crystal; space group; method; result
RhPd2In6; P-3m1; r²SCAN; "E above hull 27 meV atom⁻¹; cohesive energy 3.57 eV/atom; density of states at the Fermi energy 0.42 per eV per atom; γ_band 9.00 mJ/(mol K²); density 8.61 g cm⁻³"
CaAuIn; P-6m2; r²SCAN; "E above hull 49 meV atom⁻¹; cohesive energy 3.35 eV/atom; density of states at the Fermi energy 0.41 per eV per atom; γ_band 2.91 mJ/(mol K²); density 8.04 g cm⁻³; ΔHf (incl. SOC) -0.726 eV/atom"
Sn6P2TeSe3; C2/m; r2SCAN+rVV10; "E above hull 83 meV atom⁻¹; cohesive energy 3.43 eV/atom; density of states at the Fermi energy 0.37 per eV per atom; γ_band 10.6 mJ/(mol K²); density 6.18 g cm⁻³; ΔHf (incl. SOC) -0.216 eV/atom"
Ir5CuAl4; P4/mmm; r²SCAN; "E above hull 27 meV atom⁻¹; cohesive energy 6.21 eV/atom; density of states at the Fermi energy 0.23 per eV per atom; γ_band 5.4 mJ/(mol K²); density 14.14 g cm⁻³; ΔHf (incl. SOC) -0.793 eV/atom"